Calculations on rhombohedral ZnCuLa$_{2}$O$_{6}$ (space group No. 148) with HSE06 yield a sizes of the largest moments within atomic spheres (Cu) of 0.81 μB.
Calculations on tetragonal RhMgLa$_{2}$Sr (space group No. 123) with r²SCAN yield a width of hyperbolic range of 0.00 eV and a mean interband ε2 from 800 to 2500 nm of 31.
With SevenNet-0 (machine-learned potential), we obtain for orthorhombic NiPd$_{3}$Fe$_{3}$Mn (space group No. 25) a lowest optical phonon at the zone centre (negative if imaginary) of 25.07 cm⁻¹.
Calculations on Ca4Ag2O7 (space group P21/c) with r2SCAN+U yield a shear modulus of 45 GPa and a Young's modulus of 117 GPa.
Calculations on rhombohedral SnZn$_{2}$GeO$_{6}$ (space group No. 146) with GW (G0W0@PBE) yield a calculated band gap of 3.15 eV.
Calculations on Ru on an AlGaSb$_{2}$(001) substrate with r²SCAN yield an interface energy of 1.03 J/m².
With r2SCAN+rVV10, we obtain for Mg2InBi (space group P4/mmm) a width of hyperbolic range of 0.00 eV and a mean interband ε2 from 800 to 2500 nm of 47.
With HSE12, we obtain for the (100) surface of tetragonal Al$_{5}$NiCo$_{2}$ (space group No. 107) (thickness t = 9.9 Å) a calculated band gap of 0.00 eV.
With r²SCAN, we obtain for rhombohedral Cd$_{2}$SSe (space group No. 160) a calculated widest gap near the Fermi level of 1.074 eV and a calculated gap between filled and empty levels of 1.074 eV.
Calculations on triclinic C$_{14}$H$_{32}$CaN$_{10}$O$_{16}$ (space group No. 2) with r2SCAN+rVV10 yield an energy above hull of 170 meV/atom, a cohesive energy of 4.47 eV/atom and a density of 1.65 g/cm³.
Calculations on tetragonal Al$_{2}$AgPtLa (space group No. 129) with PBEsol + spin-orbit coupling yield a root mean square Fermi speed of 0.45 ×10⁶ m/s, a coupling weighted logarithmic mean phonon energy of 11 meV, a coupling weighted root mean square phonon energy of 16 meV, a lambda times mean square phonon energy of 130 meV², a phonon energy below which half of lambda lies of 10 meV and a highest phonon energy of 39 meV.
With HSE06, we obtain for LaY3O8 (space group Cm) a highest zone-centre vibration of the computed cell of 919.0 cm⁻¹ and an energy of mixing from LaO2 and YO2 in the Amm2 structure of 5.305 meV/atom.